PBE gives MgCdS2 (R-3m) (-0.75% equibiaxial strain in (0001)) a cell volume per atom of 19.2 Å3/atom.